Simulation summary

Q: What does r²SCAN with HSE06 band edges give for Zr2Ni on CdS(0001) (remark: this method failed its lab check)?
A: The electron barrier is -0.33 eV and the hole barrier is 2.50 eV.

Q: What does r²SCAN+rVV10 with HSE06 band edges give for RuB2(110) on SrBi2Ta2O9(110) (remark: this method failed a lab check: a barrier's change between two metals on one substrate)?
A: The electron barrier is 0.54 eV and the hole barrier is 3.20 eV.

Q: What does r²SCAN+rVV10 with HSE06 band edges give for Ti2InN(0001) on BaBiO3(001) (remark: this method failed a lab check: a barrier's change between two metals on one substrate)?
A: The electron barrier is 0.15 eV and the hole barrier is 0.44 eV.

Task: estimate the r²SCAN+rVV10 with HSE06 band edges result for TaN(11-20) [P-62m] on TaRuSb(100) (remark: this method failed a lab check: a barrier's change between two metals on one substrate).
Answer: electron barrier 0.907 eV and hole barrier 0.339 eV

Task: estimate the r²SCAN+rVV10 with HSE06 band edges result for Ta5Si3(101) on Cs2PtC2(10-10) (remark: this method failed a lab check: a barrier's change between two metals on one substrate).
Answer: electron barrier 0.03 eV and hole barrier 1.48 eV

Task: estimate the r²SCAN+rVV10 with HSE06 band edges result for Fm-3m NbN(100) on R-3m RbLaS2(10-14) (remark: this method failed a lab check: a barrier's change between two metals on one substrate).
Answer: electron barrier 0.76 eV and hole barrier 2.67 eV

Task: estimate the r²SCAN+rVV10 with HSE06 band edges result for the interface between Bi(0001) and ZnO(10−10).
Answer: electron barrier 0.35 eV

Q: What does r²SCAN+rVV10 with HSE06 band edges give for Pa-3 CoS2(100) on Fd-3m Ge(100) (remark: this method failed a lab check: a barrier's change between two metals on one substrate)?
A: The electron barrier is 0.98 eV and the hole barrier is -0.31 eV.

Task: estimate the r²SCAN with HSE06 band edges result for HfSi2 deposited on InAlAs2(001) (remark: this method failed a lab check: a barrier's change between two contacts on one III–V crystal; this method failed a lab check: a barrier's change between two nitrides or other such compounds on Si or Ge).
Answer: electron barrier 0.42 eV and hole barrier 0.94 eV

Q: What does r²SCAN+rVV10 with HSE06 band edges give for the interface between Al(001) and MgAl2O4(001)?
A: The electron barrier is 2.28 eV.

Task: estimate the r²SCAN+rVV10 with HSE06 band edges result for Nb4O5(201) on MgF2(110) (remark: this method failed a lab check: a barrier's change between two metals on one substrate).
Answer: electron barrier 2.51 eV and hole barrier 7.12 eV

Q: What does r²SCAN+rVV10 with HSE06 band edges give for P-6m2 WC(11-20) on P-3m1 Ag2BaS2(0001), fit 2 (remark: this method failed a lab check: a barrier's change between two metals on one substrate)?
A: The electron barrier is 0.0730 eV and the hole barrier is 1.91 eV.

Task: estimate the r²SCAN with HSE06 band edges result for Ni3Si on GaN(10-10) (remark: this method failed its lab check).
Answer: electron barrier 1.12 eV and hole barrier 2.03 eV

Q: What does r²SCAN with HSE06 band edges give for YCo3 deposited on 4H-SiC(000-1) (remark: this method failed its lab check)?
A: The electron barrier is 2.03 eV and the hole barrier is 1.11 eV.

Q: What does r²SCAN+rVV10 with HSE06 band edges give for the interface between Ru(0001) and baddeleyite-structured ZrO2(001)?
A: The electron barrier is 1.55 eV.

Task: estimate the HSE06 result for PtSi(001)/Si(001) interface with Ge substituted for Si (0.84×10¹⁴ per cm²) (remark: an idealized interface; the same calculation in r2SCAN failed its lab check).
Answer: electron barrier 0.98 eV and hole barrier 0.17 eV